Computed values

Compound & Functional & Result & experiment \\
\hline
brannerite-type zinc metavanadate & r2SCAN & energy above hull 5 meV/atom; cohesive energy 5.43 eV/atom; density 4.36 g/cm³ & ZnV2O6 (C2): density 4.38 g/cm³ (single crystal, X-ray density) \\
cubic ScAl₃(111)/α-Ti₂Se(010) & r2SCAN+rVV10 & work of separation 2.29 J/m²; shortest distance across 2.44 Å; contact potential 0.634 eV & - \\